DFT results

Zr2RuPd [P4/mmm], (110) surface, 4.6 Å film by r2SCAN => vacuum work function 3.73 eV
WTe2 [P-6m2], sheet, 2 layers by rev-vdW-DF2 => cleavage energy 0.28 J/m²
LaGaSn [P3m1] by r2SCAN => modulus of rigidity (G) 40.5 GPa, modulus of elasticity in tension 99.7 GPa, Poisson's coefficient ν 0.23, density 6.68 g cm⁻³, bulk modulus B 59.8 GPa, universal anisotropy index A^U 0.97
bixbyite In2O3 [Ia-3], F on O's site next to Mo on In's site by r2SCAN => charge-state transition level (+4/+3) referenced to the VBM 0.71 eV, charge-state transition level (+3/+2) referenced to the VBM 1.36 eV